According to DFT-r2SCAN, ZrRhPdAl (No. 216) has an energy above hull of 56 meV/atom, a cohesive energy of 5.60 eV/atom, a states at Fermi level of 0.65 per eV per atom, an unenhanced Sommerfeld coefficient of 6.12 mJ/(mol K²) and a density of 8.44 g/cm³.

At the DFT-r2SCAN level, Nb2VCo3 (No. 194) shows an energy above hull of 15 meV/atom, a cohesive energy of 5.41 eV/atom, a states at Fermi level of 0.94 per eV per atom, an unenhanced Sommerfeld coefficient of 13.26 mJ/(mol K²) and a density of 8.64 g/cm³.

According to DFT-r2SCAN, NiAgBi2 (P-3m1) has an energy above hull of 46 meV/atom, a cohesive energy of 2.98 eV/atom, a states at Fermi level of 0.36 per eV per atom, an unenhanced Sommerfeld coefficient of 3.44 mJ/(mol K²), a density of 10.75 g/cm³ and a formation energy with spin-orbit coupling of 0.087 eV/atom.

At the DFT-r2SCAN level, Rh2InAl (No. 123) shows an energy above hull of 25 meV/atom, a cohesive energy of 5.03 eV/atom, a states at Fermi level of 0.30 per eV per atom, an unenhanced Sommerfeld coefficient of 2.84 mJ/(mol K²) and a density of 9.72 g/cm³.

At the DFT-r2SCAN level, Ca6Ge5N2 (No. 59) shows an energy above hull of 10 meV/atom, a cohesive energy of 4.02 eV/atom, a states at Fermi level of 0.11 per eV per atom, an unenhanced Sommerfeld coefficient of 3.4 mJ/(mol K²) and a density of 3.73 g/cm³.

At the DFT-r2SCAN level, MgZr3Co2 (No. 123) shows an energy above hull of 48 meV/atom, a cohesive energy of 4.88 eV/atom, a states at Fermi level of 0.55 per eV per atom, an unenhanced Sommerfeld coefficient of 7.86 mJ/(mol K²) and a density of 6.22 g/cm³.

According to DFT-r2SCAN, CrCo3 (No. 59) has an energy above hull of 157 meV/atom, a cohesive energy of 4.26 eV/atom, a states at Fermi level of 0.72 per eV per atom, an unenhanced Sommerfeld coefficient of 6.76 mJ/(mol K²) and a density of 8.57 g/cm³.

According to DFT-r2SCAN, CaMg6Zn6 (No. 191) has an energy above hull of 24 meV/atom, a cohesive energy of 1.77 eV/atom, a states at Fermi level of 0.30 per eV per atom, an unenhanced Sommerfeld coefficient of 9.2 mJ/(mol K²) and a density of 3.97 g/cm³.

At the r2SCAN+rVV10 level, Rb4Ce3CrS8 (No. 166) shows an energy above hull of 74 meV/atom, a cohesive energy of 4.63 eV/atom, a states at Fermi level of 0.53 per eV per atom, an unenhanced Sommerfeld coefficient of 20.0 mJ/(mol K²) and a density of 4.03 g/cm³.

According to r2SCAN+rVV10, RbPd2Cl8 (C2/m) has an energy above hull of 61 meV/atom, a cohesive energy of 2.76 eV/atom, a states at Fermi level of 0.24 per eV per atom, an unenhanced Sommerfeld coefficient of 6.3 mJ/(mol K²) and a density of 3.69 g/cm³.

At the DFT-r2SCAN level, Zr2MnAl3 (No. 166) shows an energy above hull of 9 meV/atom, a cohesive energy of 4.77 eV/atom, a states at Fermi level of 0.72 per eV per atom, an unenhanced Sommerfeld coefficient of 10.14 mJ/(mol K²) and a density of 5.03 g/cm³.

According to DFT-r2SCAN, Ho3Ag4Sn4 (No. 71) (remark: 4f levels left out) has an energy above hull of 17 meV/atom, a states at Fermi level of 0.21 per eV per atom, an unenhanced Sommerfeld coefficient of 5.4 mJ/(mol K²), a density of 9.24 g/cm³ and a formation energy with spin-orbit coupling of -0.515 eV/atom.